r²SCAN predicts that Ti3Sc2Si4 [P2_1/c, No. 14] has a net magnetic moment of 0.00 μB per formula unit.

r²SCAN gives AlRh4Sc2Y [P4/mmm, No. 123] a magnetic moment of 0.00 μB/formula unit.

GGA-PBEsol gives Mn2N [P-31m, No. 162] (remark: other calculations of this phase find no net moment) a magnetic moment of 3.44 μB/formula unit.

r²SCAN gives Hf5Fe2Cu [P63/mmc] (remark: the magnetic order is undecided) a net moment of 0.00 μB per formula unit.

r²SCAN gives Cu2SrO2 [I4_1/amd, No. 141] a net moment of 0.00 μB per formula unit.

BEEF-vdW predicts that MnKOSe [P4/nmm, No. 129] (remark: not the ground state) has a total spin moment per formula unit of 4.0 μB.

r2SCAN+U gives Ca2CoNpO6 [P21/c] a magnetic moment of 4.0 μB per formula unit.

r2SCAN+U gives Mg4NiO5 [P2/m] a total magnetic moment per formula unit of 0.00 μB.

r²SCAN predicts that V2N [Pnma] has a net magnetic moment of 0.00 μB/formula unit.

r²SCAN predicts that W2VNb5 [I4/mmm, No. 139] has a net moment of 0.00 μB per formula unit.

r2SCAN+rVV10 predicts that PuCe2Rb3S6 [C2/m, No. 12] has a magnetic moment of 7.00 μB/formula unit.

r²SCAN predicts that MnO2 [Pbcn, No. 60] has a magnetic moment of 0.00 μB per formula unit.

GGA-PBE gives Pb2Rh [I4/mcm, No. 140] a magnetic moment per formula unit of 0.00 μB.

PBEsol+SOC gives Mn7Ir [Fm-3m, No. 225] (remark: doubtful) a net moment of 0.77 μB per formula unit.

r2SCAN+rVV10 gives Fr2NaFeCl6 [Fm-3m] (remark: another spin order may be lower) a net moment of 5.0 μB/formula unit.

GGA-PBEsol gives Mn9SiGe2 [P-3m1, No. 164] (remark: another spin order may be lower) a total magnetic moment of 14.70 μB per formula unit.

HSE gives Ti3PtO [Pm-3m] (remark: doubtful; another spin order may be lower) a total magnetic moment of 0.89 μB/formula unit.

GGA-PBEsol predicts that Hf2TaSi2 [P4/mbm] has a total spin moment per formula unit of 0.00 μB.

HSE12s gives PdFe5 [P2/m, No. 10] (remark: another spin order may be lower) a net magnetic moment of 16.62 μB per formula unit.

HSE gives Cu2SiSe3 [Cc, No. 9] a magnetic moment of 0.00 μB per formula unit.

r²SCAN predicts that Sc2Y5La5 [C2/m, No. 12] has a total spin moment of 0.00 μB per formula unit.

r²SCAN gives RhTcZr2 [Fm-3m, No. 225] a net moment of 0.00 μB/formula unit.

r²SCAN gives Ga2Mn6ScGe4 [P-6m2, No. 187] a net moment of 0.00 μB/formula unit.

HSEsol predicts that CdMgPN3 [Cc, No. 9] has a magnetic moment per formula unit of 0.00 μB.

r2SCAN+U+rVV10 predicts that orthorhombic LaFeO3 [Pnma] has a magnetic moment per formula unit of 0.00 μB.

GGA-PBEsol gives anatase-type IrO2 a net magnetic moment of 0.00 μB/formula unit.

optB88-vdW gives NiVBaP2 [I-4m2, No. 119] a magnetic moment of 0.97 μB/formula unit.

LDA gives NiMn3Li4O8 [R-3m, No. 166] (remark: not the ground state) a total spin moment of 9.00 μB per formula unit.

r²SCAN predicts that BaHfF6 [R-3] has a magnetic moment per formula unit of 0.00 μB.

r²SCAN predicts that calcite CaCO3 has a total magnetic moment of 0.00 μB/formula unit.

r²SCAN predicts that Nb2Y2C3 [R-3m, No. 166] has a total magnetic moment per formula unit of 0.00 μB.

rev-vdW-DF2+U gives ErMg2 [Fd-3m, No. 227] (remark: another spin order may be lower) a total magnetic moment per formula unit of 3.10 μB.